At the HSE06 with spin–orbit coupling level, mobile electrons in YCu2ScO4 in P-3m1, no. 164 shows a Seebeck coefficient at 300 K (doping 1e+18 per cm³) of -581 μV/K, a Seebeck coefficient at 300 K (doping 1e+19 per cm³) of -384 μV/K, a Seebeck coefficient at 300 K (doping 1e+20 per cm³) of -195 μV/K and a Seebeck coefficient at 300 K (doping 1e+21 per cm³) of -56 μV/K. According to r2SCAN with spin–orbit coupling, holes in Tm2NiAs2 in P6_3/mmc, no. 194 (remark: The undoped crystal's own electrons and holes change the coefficient by 10 μV/K or more up to 10²¹ per cm³ at 300 K, up to 10²¹ at 600 K and up to 10²¹ at 900 K, and the second set's often at heavier doping and lower temperature too. Those values, of which some even have their sign reversed, hang on the overlap, and on giving electrons and holes the same relaxation time. r2SCAN can close a real gap. In the DFT code and without spin-orbit coupling, HSE06 gives these bands no gap) has a Seebeck coefficient at 300 K (doping 1e+18 per cm³) of -10 μV/K, a Seebeck coefficient at 300 K (doping 1e+19 per cm³) of -10 μV/K, a Seebeck coefficient at 300 K (doping 1e+20 per cm³) of -9 μV/K and a Seebeck coefficient at 300 K (doping 1e+21 per cm³) of 1 μV/K.